Formula & Symmetry & Functional & Result \\
\hline
SnAl2SrO6 & #121 & rigid-ion Morse (force field) & volume of the unit cell (20 atoms) 208.7 Å³; volume per atom 10.44 Å³ \\
Sc2S2Se & #166 & DFT (LDA) & volume of the conventional unit cell (hexagonal axes, 15 atoms) 311.7 Å³ \\